Calculated properties

Q: What does r2SCAN meta-GGA give for Mn5Ru (C2/m)?
A: The nearest-neighbour spacing d(Mn–Mn) is 2.60 Å and the first-neighbor distance r(Mn–Ru) is 2.64 Å.